{"formula": "GaHSiSr", "sg": "P3m1, trigonal", "xc": "r2SCAN meta-GGA", "energy separation between the two highest valence bands [eV]": 0.12}
{"formula": "Ca₄F₂O₃", "sg": "C2/m, monoclinic", "xc": "r2SCAN meta-GGA", "energy separation between the two highest valence bands [eV]": 0.01}
{"formula": "CaLaO(BO3)", "sg": "Pnma", "xc": "r2SCAN meta-GGA", "energy separation between the two highest valence bands [eV]": 0.12}
{"formula": "N₂O₂S₃", "sg": "C2/c, monoclinic", "xc": "r2SCAN+rVV10", "energy separation between the two highest valence bands [eV]": 0.55}
{"formula": "Cl₂H₈N₄Zn", "sg": "C2/m, monoclinic", "xc": "r2SCAN+rVV10", "energy separation between the two highest valence bands [eV]": 0.30}
{"formula": "low-temperature GaLiO₆Si₂ clinopyroxene", "xc": "r2SCAN meta-GGA", "energy separation between the two highest valence bands [eV]": 0.00}
{"formula": "F₈LaNa₂Tl", "sg": "Pmmm, orthorhombic", "xc": "r2SCAN meta-GGA", "energy separation between the two highest valence bands [eV]": 0.00}
{"formula": "F₆KNaTh", "sg": "P3̄, trigonal", "xc": "r2SCAN meta-GGA", "energy separation between the two highest valence bands [eV]": 0.00}
{"formula": "C₇H₈ClNO₂", "sg": "P2₁/c, monoclinic", "xc": "r2SCAN+rVV10", "energy separation between the two highest valence bands [eV]": 0.00}
{"formula": "BiCaCl₆Fr", "sg": "P312, trigonal", "xc": "r2SCAN+rVV10", "energy separation between the two highest valence bands [eV]": 0.68}
{"formula": "BiNa₄S₈Sc₃", "sg": "R3̄m, rhombohedral", "xc": "r2SCAN meta-GGA", "energy separation between the two highest valence bands [eV]": 0.63}
{"formula": "Hg₃I₂S₂", "sg": "Imma, orthorhombic", "xc": "r2SCAN+rVV10", "energy separation between the two highest valence bands [eV]": 0.00}